DFT results

According to r2SCAN+rVV10, monoclinic C₁₄H₁₂Cl₃N₅Os in C2/c has a cell volume V of 1582 Å³ and a number of atoms in the cell of 140. At the PBEsol level, AgIn2BiSe2 in I-4m2 shows a cell volume V (12 atoms) of 367.6 Å³ and a volume per atom of 30.64 Å³. According to PBEsol, BaSrZnN2 in I4mm has a cell volume V of 203.0 Å³ and a number of atoms in the cell of 10. According to r²SCAN, tetragonal IrMnBaAs₂ in I4̄m2 has a cell volume V (10 atoms) of 216.0 Å³. At the r2SCAN+U level, delafossite CuBO₂ shows a cell volume V (hexagonal axes) of 90.48 Å³ and a number of formula units Z of 3. According to r²SCAN, Cu2In2B in Immm has a cell volume V (10 atoms) of 152.2 Å³. According to r²SCAN, LiPt2 in Fd-3m has a cell volume V (24 atoms) of 401.9 Å³ and a volume per atom of 16.74 Å³. According to r²SCAN, orthorhombic CoNbP in Pnma has a cell volume V (12 atoms) of 151.9 Å³. According to r²SCAN, PtCuGaCd in F-43m has a cell volume V (Z = 4) of 246.0 Å³. At the r²SCAN level, K3Na(SeO4)2 in C2/c shows a cell volume V of 887.6 Å³ and a number of atoms in the cell of 56. At the r²SCAN level, tetragonal USbN in P4/nmm shows a cell volume V (6 atoms) of 117.2 Å³ and a volume per atom of 19.53 Å³. At the PBE level, cubic perovskite SrCsCl₃ shows a cell volume V (5 atoms) of 187.3 Å³. At the rVV10 level, monoclinic TaTiHf₂S₂Te₅Se in Pm shows a cell volume V (Z = 1) of 327.2 Å³. According to PET-OMat-S (machine-learned potential), hexagonal CuLi₂KS₂ in P6̄m2 has a cell volume V of 111.4 Å³ and a number of atoms in the cell of 6. At the PET-MAD-S 1.6 (machine-learned potential) level, Ag6CSe in P-6m2 shows a cell volume V of 142.9 Å³ and a number of atoms in the cell of 8. At the r2SCAN+D4 level, PCl5 in I4/m shows a cell volume V (36 atoms) of 904.3 Å³ and a volume per atom of 25.12 Å³.